KInGa2Cl8 (potassium indium gallium chloride) [P-3m1] by r2SCAN+rVV10 shifted to the HSE06 gap -> direct optical absorption onset E_onset at 1 μm⁻¹ 4.95 eV, calculated absorption threshold measured from the band-gap energy 0.40 eV, direct optical absorption onset E_onset at 10 μm⁻¹ 5.32 eV, direct absorption coefficient at 589 nm 0.00 per μm, maximum theoretical PV efficiency for a 0.5-micrometer-thick absorber (direct absorption only) 0.0 %
Li1 P1 Rb2 S4 [P-1] by r2SCAN+rVV10 shifted to the HSE06 gap -> direct optical absorption onset E_onset at 1 μm⁻¹ 4.17 eV, calculated absorption threshold measured from the band-gap energy 0.10 eV, direct optical absorption onset E_onset at 10 μm⁻¹ 4.80 eV, direct absorption coefficient at 589 nm 0.00 per μm, maximum theoretical PV efficiency for a 0.5-micrometer-thick absorber (direct absorption only) 0.0 %
Ba4Mn3HfO12 (barium manganese hafnium oxide) [R-3m] by r2SCAN+U shifted to the HSE06 gap -> direct optical absorption onset E_onset at 1 μm⁻¹ 4.01 eV, calculated absorption threshold measured from the band-gap energy 0.13 eV, direct optical absorption onset E_onset at 10 μm⁻¹ 4.20 eV, direct absorption coefficient at 589 nm 0.00 per μm, maximum theoretical PV efficiency for a 0.5-micrometer-thick absorber (direct absorption only) 0.0 %
RbCrF4 (rubidium chromium fluoride) [C2/c] by r2SCAN+U shifted to the HSE06 gap -> direct optical absorption onset E_onset at 1 μm⁻¹ 5.84 eV, calculated absorption threshold measured from the band-gap energy 0.82 eV, direct optical absorption onset E_onset at 10 μm⁻¹ 6.87 eV, direct absorption coefficient at 589 nm 0.00 per μm, maximum theoretical PV efficiency for a 0.5-micrometer-thick absorber (direct absorption only) 0.0 %
Br5 Cl1 Cs6 [C2/m] by r2SCAN+rVV10 shifted to the HSE06 gap -> direct optical absorption onset E_onset at 1 μm⁻¹ 5.63 eV, calculated absorption threshold measured from the band-gap energy 0.03 eV, direct optical absorption onset E_onset at 10 μm⁻¹ 6.15 eV, direct absorption coefficient at 589 nm 0.00 per μm, maximum theoretical PV efficiency for a 0.5-micrometer-thick absorber (direct absorption only) 0.0 %
C17H14O5S [P-1] by r2SCAN+rVV10 shifted to the HSE06 gap -> direct optical absorption onset E_onset at 1 μm⁻¹ 3.83 eV, calculated absorption threshold measured from the band-gap energy 0.12 eV, direct optical absorption onset E_onset at 10 μm⁻¹ 3.83 eV, direct absorption coefficient at 589 nm 0.00 per μm, maximum theoretical PV efficiency for a 0.5-micrometer-thick absorber (direct absorption only) 0.2 %
Cs1 Rb1 S1 Se2 Sn1 [C2/m] by r2SCAN+rVV10 shifted to the HSE06 gap -> direct optical absorption onset E_onset at 1 μm⁻¹ 3.14 eV, calculated absorption threshold measured from the band-gap energy 0.22 eV, direct optical absorption onset E_onset at 10 μm⁻¹ 3.58 eV, direct absorption coefficient at 589 nm 0.00 per μm, maximum theoretical PV efficiency for a 0.5-micrometer-thick absorber (direct absorption only) 3.0 %
LiLaF4 (lithium lanthanum fluoride) [I41/a] by r2SCAN shifted to the HSE06 gap -> direct optical absorption onset E_onset at 1 μm⁻¹ 9.93 eV, calculated absorption threshold measured from the band-gap energy 0.00 eV, direct optical absorption onset E_onset at 10 μm⁻¹ 9.97 eV, direct absorption coefficient at 589 nm 0.00 per μm, maximum theoretical PV efficiency for a 0.5-micrometer-thick absorber (direct absorption only) 0.0 %
Br2 F1 Sm1 [R3m] by r2SCAN+rVV10 shifted to the HSE06 gap (remark: 4f levels left out) -> direct optical absorption onset E_onset at 1 μm⁻¹ 5.12 eV, calculated absorption threshold measured from the band-gap energy 0.30 eV, direct optical absorption onset E_onset at 10 μm⁻¹ 6.17 eV, direct absorption coefficient at 589 nm 0.00 per μm, maximum theoretical PV efficiency for a 0.5-micrometer-thick absorber (direct absorption only) 0.0 %
La13Gd3O24 [C2] by r2SCAN shifted to the HSE06 gap -> direct optical absorption onset E_onset at 1 μm⁻¹ 5.22 eV, calculated absorption threshold measured from the band-gap energy 0.19 eV, direct optical absorption onset E_onset at 10 μm⁻¹ 5.70 eV, direct absorption coefficient at 589 nm 0.00 per μm, maximum theoretical PV efficiency for a 0.5-micrometer-thick absorber (direct absorption only) 0.0 %
NaLiPbF6 [P-31c] by r2SCAN shifted to the HSE06 gap -> direct optical absorption onset E_onset at 1 μm⁻¹ 5.64 eV, calculated absorption threshold measured from the band-gap energy 0.04 eV, direct optical absorption onset E_onset at 10 μm⁻¹ 6.06 eV, direct absorption coefficient at 589 nm 0.00 per μm, maximum theoretical PV efficiency for a 0.5-micrometer-thick absorber (direct absorption only) 0.0 %
Rb3Ce2BiTe6 (rubidium cerium bismuth telluride) [C2/m] by r2SCAN+rVV10 shifted to the HSE06 gap -> direct optical absorption onset E_onset at 1 μm⁻¹ 4.00 eV, calculated absorption threshold measured from the band-gap energy 1.29 eV, direct optical absorption onset E_onset at 10 μm⁻¹ 4.27 eV, direct absorption coefficient at 589 nm 0.00 per μm, maximum theoretical PV efficiency for a 0.5-micrometer-thick absorber (direct absorption only) 1.2 %
LaSbO3 [R3m] by r2SCAN shifted to the HSE06 gap -> direct optical absorption onset E_onset at 1 μm⁻¹ 4.98 eV, calculated absorption threshold measured from the band-gap energy 0.21 eV, direct optical absorption onset E_onset at 10 μm⁻¹ 5.12 eV, direct absorption coefficient at 589 nm 0.00 per μm, maximum theoretical PV efficiency for a 0.5-micrometer-thick absorber (direct absorption only) 0.0 %
CsYMnI6 (cesium yttrium manganese iodide) [P312] by r2SCAN+U+rVV10 shifted to the HSE06 gap -> direct optical absorption onset E_onset at 1 μm⁻¹ 3.97 eV, calculated absorption threshold measured from the band-gap energy 0.11 eV, direct optical absorption onset E_onset at 10 μm⁻¹ 4.41 eV, direct absorption coefficient at 589 nm 0.00 per μm, maximum theoretical PV efficiency for a 0.5-micrometer-thick absorber (direct absorption only) 0.1 %
NaDyCu2F8 (sodium dysprosium copper fluoride) [I422] by r2SCAN shifted to the HSE06 gap (remark: 4f levels left out) -> direct optical absorption onset E_onset at 1 μm⁻¹ 5.67 eV, calculated absorption threshold measured from the band-gap energy 0.06 eV, direct optical absorption onset E_onset at 10 μm⁻¹ 5.98 eV, direct absorption coefficient at 589 nm 0.00 per μm, maximum theoretical PV efficiency for a 0.5-micrometer-thick absorber (direct absorption only) 0.0 %
Ag1 O8 Se2 Y1 [R-3] by r2SCAN shifted to the HSE06 gap -> direct optical absorption onset E_onset at 1 μm⁻¹ 5.35 eV, calculated absorption threshold measured from the band-gap energy 0.63 eV, direct optical absorption onset E_onset at 10 μm⁻¹ 6.26 eV, direct absorption coefficient at 589 nm 0.00 per μm, maximum theoretical PV efficiency for a 0.5-micrometer-thick absorber (direct absorption only) 0.0 %
Cs2NaCaCl5 (cesium sodium calcium chloride) [Cmc21] by r2SCAN+rVV10 shifted to the HSE06 gap -> direct optical absorption onset E_onset at 1 μm⁻¹ 6.34 eV, calculated absorption threshold measured from the band-gap energy 0.09 eV, direct optical absorption onset E_onset at 10 μm⁻¹ 7.17 eV, direct absorption coefficient at 589 nm 0.00 per μm, maximum theoretical PV efficiency for a 0.5-micrometer-thick absorber (direct absorption only) 0.0 %
F5 H1 Pb2 [Cmcm] by r2SCAN+rVV10 shifted to the HSE06 gap -> direct optical absorption onset E_onset at 1 μm⁻¹ 5.93 eV, calculated absorption threshold measured from the band-gap energy 0.71 eV, direct optical absorption onset E_onset at 10 μm⁻¹ 6.19 eV, direct absorption coefficient at 589 nm 0.00 per μm, maximum theoretical PV efficiency for a 0.5-micrometer-thick absorber (direct absorption only) 0.0 %
Cs3NbH8 (cesium niobium hydride) [Cm] by r2SCAN shifted to the HSE06 gap -> direct optical absorption onset E_onset at 1 μm⁻¹ 3.72 eV, calculated absorption threshold measured from the band-gap energy 0.08 eV, direct optical absorption onset E_onset at 10 μm⁻¹ 3.97 eV, direct absorption coefficient at 589 nm 0.00 per μm, maximum theoretical PV efficiency for a 0.5-micrometer-thick absorber (direct absorption only) 0.5 %
H1 I5 Li4 [Cm] by r2SCAN shifted to the HSE06 gap + SOC -> direct optical absorption onset E_onset at 1 μm⁻¹ 3.86 eV, calculated absorption threshold measured from the band-gap energy 0.16 eV, direct optical absorption onset E_onset at 10 μm⁻¹ 4.21 eV, direct absorption coefficient at 589 nm 0.00 per μm, maximum theoretical PV efficiency for a 0.5-micrometer-thick absorber (direct absorption only) 0.2 %
C12H11Cl2HgNO3 [P-1] by r2SCAN+rVV10 shifted to the HSE06 gap -> direct optical absorption onset E_onset at 1 μm⁻¹ 3.45 eV, calculated absorption threshold measured from the band-gap energy 0.00 eV, direct absorption coefficient at 589 nm 0.00 per μm, maximum theoretical PV efficiency for a 0.5-micrometer-thick absorber (direct absorption only) 1.4 %
CaMg5Se6 [C2/m] by r2SCAN shifted to the HSE06 gap -> direct optical absorption onset E_onset at 1 μm⁻¹ 3.47 eV, calculated absorption threshold measured from the band-gap energy 0.43 eV, direct optical absorption onset E_onset at 10 μm⁻¹ 4.38 eV, direct absorption coefficient at 589 nm 0.00 per μm, maximum theoretical PV efficiency for a 0.5-micrometer-thick absorber (direct absorption only) 1.2 %
Cs2RbSr2Cl7 (cesium rubidium strontium chloride) [I4/mmm] by r2SCAN+rVV10 shifted to the HSE06 gap -> direct optical absorption onset E_onset at 1 μm⁻¹ 6.34 eV, calculated absorption threshold measured from the band-gap energy 0.15 eV, direct optical absorption onset E_onset at 10 μm⁻¹ 7.38 eV, direct absorption coefficient at 589 nm 0.00 per μm, maximum theoretical PV efficiency for a 0.5-micrometer-thick absorber (direct absorption only) 0.0 %
CmSI [R-3m] by r2SCAN+rVV10 shifted to the HSE06 gap -> direct optical absorption onset E_onset at 1 μm⁻¹ 3.65 eV, calculated absorption threshold measured from the band-gap energy 0.27 eV, direct optical absorption onset E_onset at 10 μm⁻¹ 3.90 eV, direct absorption coefficient at 589 nm 0.00 per μm, maximum theoretical PV efficiency for a 0.5-micrometer-thick absorber (direct absorption only) 0.8 %
Cl1 F1 Pb1 [Pnma] by r2SCAN shifted to the HSE06 gap + SOC -> direct optical absorption onset E_onset at 1 μm⁻¹ 4.57 eV, calculated absorption threshold measured from the band-gap energy 0.22 eV, direct optical absorption onset E_onset at 10 μm⁻¹ 4.68 eV, direct absorption coefficient at 589 nm 0.00 per μm, maximum theoretical PV efficiency for a 0.5-micrometer-thick absorber (direct absorption only) 0.0 %
Ca3HgBr8 [R-3m] by r2SCAN+rVV10 shifted to the HSE06 gap -> direct optical absorption onset E_onset at 1 μm⁻¹ 3.27 eV, calculated absorption threshold measured from the band-gap energy 0.44 eV, direct optical absorption onset E_onset at 10 μm⁻¹ 4.14 eV, direct absorption coefficient at 589 nm 0.00 per μm, maximum theoretical PV efficiency for a 0.5-micrometer-thick absorber (direct absorption only) 2.7 %
I1 Nd1 O9 V2 [Pbcm] by r2SCAN shifted to the HSE06 gap (remark: 4f levels left out) -> direct optical absorption onset E_onset at 1 μm⁻¹ 3.99 eV, calculated absorption threshold measured from the band-gap energy 0.09 eV, direct optical absorption onset E_onset at 10 μm⁻¹ 4.39 eV, direct absorption coefficient at 589 nm 0.00 per μm, maximum theoretical PV efficiency for a 0.5-micrometer-thick absorber (direct absorption only) 0.0 %
CaMnPa2O8 (calcium manganese protactinium oxide) [Cmmm] by r2SCAN shifted to the HSE06 gap -> direct optical absorption onset E_onset at 1 μm⁻¹ 3.00 eV, calculated absorption threshold measured from the band-gap energy 0.09 eV, direct optical absorption onset E_onset at 10 μm⁻¹ 3.41 eV, direct absorption coefficient at 589 nm 0.00 per μm, maximum theoretical PV efficiency for a 0.5-micrometer-thick absorber (direct absorption only) 4.3 %
Rb2KRhCl6 (rubidium potassium rhodium chloride) [P-3m1] by r2SCAN+rVV10 shifted to the HSE06 gap -> direct optical absorption onset E_onset at 1 μm⁻¹ 3.77 eV, calculated absorption threshold measured from the band-gap energy 0.26 eV, direct optical absorption onset E_onset at 10 μm⁻¹ 4.86 eV, direct absorption coefficient at 589 nm 0.00 per μm, maximum theoretical PV efficiency for a 0.5-micrometer-thick absorber (direct absorption only) 0.4 %
Cl6 Cs1 P1 [R-3m] by r2SCAN+rVV10 shifted to the HSE06 gap -> direct optical absorption onset E_onset at 1 μm⁻¹ 3.66 eV, calculated absorption threshold measured from the band-gap energy 0.87 eV, direct optical absorption onset E_onset at 10 μm⁻¹ 4.01 eV, direct absorption coefficient at 589 nm 0.00 per μm, maximum theoretical PV efficiency for a 0.5-micrometer-thick absorber (direct absorption only) 0.8 %
C6H5O7PSSn2 [P-1] by r2SCAN+rVV10 shifted to the HSE06 gap -> direct optical absorption onset E_onset at 1 μm⁻¹ 4.28 eV, calculated absorption threshold measured from the band-gap energy 0.10 eV, direct optical absorption onset E_onset at 10 μm⁻¹ 4.89 eV, direct absorption coefficient at 589 nm 0.00 per μm, maximum theoretical PV efficiency for a 0.5-micrometer-thick absorber (direct absorption only) 0.0 %
C16H10AgClN2O4 [Pc] by r2SCAN+rVV10 shifted to the HSE06 gap -> direct optical absorption onset E_onset at 1 μm⁻¹ 3.07 eV, calculated absorption threshold measured from the band-gap energy 0.20 eV, direct optical absorption onset E_onset at 10 μm⁻¹ 3.20 eV, direct absorption coefficient at 589 nm 0.00 per μm, maximum theoretical PV efficiency for a 0.5-micrometer-thick absorber (direct absorption only) 4.1 %